Computed values

Task: estimate the r2SCAN meta-GGA result for B2 MnRh.
Answer: absorption of a small sphere in water (400 to 700 nm) 13 μm²/μm³ and absorption of a small sphere in water (700 to 1350 nm) 4.4 μm²/μm³

Q: What does r2SCAN meta-GGA give for Y₄RuIn₂ [C2/m, no. 12]?
A: The absorption of a small sphere in water (400 to 700 nm) is 19 μm²/μm³ and the absorption of a small sphere in water (700 to 1350 nm) is 6.1 μm²/μm³.

Task: estimate the r2SCAN meta-GGA result for Y2ScPt7P3 [I-4m2].
Answer: absorption of a small sphere in water (400 to 700 nm) 14 μm²/μm³ and absorption of a small sphere in water (700 to 1350 nm) 4.7 μm²/μm³

Q: What does r2SCAN meta-GGA give for Sc₈Si₃AsTe₄ [R3̄m, no. 166]?
A: The absorption of a small sphere in water (400 to 700 nm) is 15 μm²/μm³ and the absorption of a small sphere in water (700 to 1350 nm) is 4.5 μm²/μm³.

Task: estimate the r2SCAN meta-GGA result for Ba2PtAu3Ge4 [P-4m2].
Answer: absorption of a small sphere in water (400 to 700 nm) 22 μm²/μm³ and absorption of a small sphere in water (700 to 1350 nm) 6.7 μm²/μm³

Task: estimate the r2SCAN meta-GGA result for ScMg₄Rh₅ [P4/mmm, no. 123].
Answer: absorption of a small sphere in water (400 to 700 nm) 25 μm²/μm³ and absorption of a small sphere in water (700 to 1350 nm) 6.5 μm²/μm³

Q: What does r2SCAN meta-GGA give for TmFe₂Si₂ [I4/mmm, no. 139]?
A: The absorption of a small sphere in water (400 to 700 nm) is 17 μm²/μm³ and the absorption of a small sphere in water (700 to 1350 nm) is 6.5 μm²/μm³.

Q: What does r2SCAN meta-GGA give for Sc₄Ru₃Sn [R3̄m, no. 166]?
A: The absorption of a small sphere in water (400 to 700 nm) is 14 μm²/μm³ and the absorption of a small sphere in water (700 to 1350 nm) is 5.6 μm²/μm³.